| Formula | Space group | Case | Theory | ΔHf [eV per atom] | expt. |
|---|---|---|---|---|---|
| orthorhombic SrAlGaSe4 | Ama2 | - | r2SCAN | -1.36 | - |
| rhombohedral Hg3Mg4S3Te4 | R3m | - | PBEsol | -0.64 | - |
| triclinic Be2BCON3 | P1 | - | rev-vdW-DF2 | -1.27 | - |
| hexagonal Hf4ZnC2As | P-6m2 | - | r2SCAN | -0.84 | - |
| cubic Mn3SnH | Pm-3m | - | r2SCAN | -0.10 | - |
| GdCrON | Pca21 | - | r2SCAN | -1.77 | - |
| monoclinic HgAlInS2Te2 | C2 | - | PBEsol+D3(BJ) | -0.51 | - |
| tetragonal CsN3 | P4/mmm | - | WC | -0.19 | CsN3 (I4/mcm): formation enthalpy = -9.92 kJ/mol |
| orthorhombic Li2NiSiO4 | Pmn21 | - | r2SCAN | -2.30 | - |
| trigonal Cs3Hg2CdF9 | P-3m1 | - | r2SCAN | -2.38 | - |
| Zr3NbGa2C2 | P-3m1 | P-3m1 order with 0% unlike pairs | MACE-MPA-0 (machine-learned potential) | -0.70 | - |
| cubic Cs2SBr6 | Fm-3m | - | r2SCAN+rVV10 | -0.99 | - |